DFT results

Task: estimate the r2SCAN with spin–orbit coupling result for CsTlCeF6 (P312, trigonal).
Answer: valence spin splitting 2 meV and conduction spin splitting 1 meV

Task: estimate the r2SCAN with spin–orbit coupling result for Cs3InP2 (P-1, triclinic).
Answer: valence spin splitting 0.00 meV, valence spin splitting coefficient α 0.00 eV Å, conduction spin splitting 0.00 meV and conduction spin splitting coefficient α 0.00 eV Å

Q: What does r2SCAN with spin–orbit coupling give for Sb2OTe2 (C2/m, monoclinic)?
A: The valence spin splitting is 0.00 meV, the valence spin splitting coefficient α is 0.00 eV Å, the conduction spin splitting is 0.00 meV and the conduction spin splitting coefficient α is 0.00 eV Å.

Task: estimate the r2SCAN with spin–orbit coupling result for Cs2CeI6 (Fm-3m, cubic).
Answer: valence spin splitting 0.00 meV, valence spin splitting coefficient α 0.00 eV Å, conduction spin splitting 0.00 meV and conduction spin splitting coefficient α 0.00 eV Å

Task: estimate the r2SCAN with spin–orbit coupling result for C4H7N3O5S (Cc, monoclinic).
Answer: valence spin splitting 0.00 meV and conduction spin splitting 0.00 meV

Task: estimate the r2SCAN with spin–orbit coupling result for BaGeOF4 (Pbcm, orthorhombic).
Answer: valence spin splitting 0.00 meV, valence spin splitting coefficient α 0.00 eV Å, conduction spin splitting 0.00 meV and conduction spin splitting coefficient α 0.00 eV Å

Task: estimate the r2SCAN with spin–orbit coupling result for K2Cr2HAsO10 (P32, trigonal).
Answer: valence spin splitting 0.00 meV and conduction spin splitting 0.00 meV

Q: What does r2SCAN with spin–orbit coupling give for Y4Hf3O12 (P-1, triclinic)?
A: The valence spin splitting is 0.00 meV, the valence spin splitting coefficient α is 0.00 eV Å, the conduction spin splitting is 0.00 meV and the conduction spin splitting coefficient α is 0.00 eV Å.